crystal	symmetry	case	theory	remark	result
Ni-Zn-Sn compound Ni3Zn2Sn2	#160	-	r2SCAN	-	colour CIELAB (L*) 73; colour CIELAB (a*) 0.00; colour CIELAB (b*) 5; colour CIELAB (C*) 5
potassium gadolinium telluride KGdTe2	#166	at 300 K	r2SCAN+rVV10	-	cubic forces at classical thermal displacements percent of harmonic 22; four phonon percent of heat carrying phonons scattering 12; tunnelling percent of conductivity 3
ScSeAt	#59	-	r2SCAN+rVV10	-	energy above hull 0.0 meV/atom; density 5.73 g/cm³; formation energy with spin-orbit coupling -1.553 eV/atom
copper platinum tin sulfide CuPtSnS4	#74	-	r2SCAN	-	electrons per atom (filled shells, Sn 5p) 1.9; electrons per atom (filled shells, S 3p) 4.6; band centre from the Fermi level (filled shells, S 3p) -4.76 eV
PdPt5As	P4/mmm	-	r2SCAN	-	permittivity at 633 nm (ε1) -7.6; permittivity at 633 nm (ε2) 21
Ta-W-Mo compound TaWMo2	#123	(110) slab, 6.7 Å film	PBEsol	doubtful	density of states within about 0.2 eV of the Fermi level 1.056 states/eV per atom
Ca-Cu-Al compound CaCuAl	#62	-	r2SCAN	-	wavelength (dip in reflectance) 550 nm; reflectance (dip in reflectance) 63 %
Y-Ni-Rh compound Y6NiRh	#26	-	r2SCAN	-	mean Bader charge (Y) 0.92 e; mean Bader charge (Ni) -2.61 e; mean Bader charge (Rh) -2.89 e
NbTa deposited on a-HfO2	-	-	r2SCAN	a learned potential made the glass; this method failed a lab check: effective work function on HfO₂	effective work function 3.72 eV
PtP2O6	Pmna	Pt vacancy, in the growth that favours it most	r2SCAN with HSE06 band edges	further charges may be stable	formation energy with Fermi level in mid gap 0.64 eV
magnesium yttrium carbide Mg2Y6C	#12	-	PBEsol	-	volume 26.5 Å³/atom
RbAg2ZnF5	Immm	-	r2SCAN	-	volume 15.2 Å³/atom